Calculated properties

| Formula | Space group | Functional | Remark | Result |
|---|---|---|---|---|
| ScYAl4N6 | Cm | PET-OMat-S (machine-learned potential) | - | unit cell volume (Z = 2) 292.8 Å³ |
| Ag3In | P-6m2 | PBEsol | - | unit cell volume (4 atoms) 72.61 Å³ |
| MnNi2Al3 | P4/mmm | r2SCAN | not the ground state; doubtful | unit cell volume (Z = 1) 74.57 Å³ |
| Sc2MgSi2 | P4/mbm | LDA | - | unit cell volume (Z = 2) 176.3 Å³ |